Simulation summary

Ge3 Pb2 Sn1 (I4̄m2, no. 119) by r²SCAN -> conventional cell volume 371.9 Å³, number of formula units Z 2
Si1 Sn1 (P3m1, no. 156) by GGA-PBEsol -> conventional cell volume 321.0 Å³, number of atoms in the cell 12
Fe1 Ru1 (Cmmm, no. 65) by SevenNet-l3i5 (machine-learned potential) -> conventional cell volume 49.21 Å³, number of formula units Z 2
Ni5 Pb1 (R32, no. 155) by GGA-PBEsol -> conventional cell volume (hexagonal axes, Z = 3) 220.3 Å³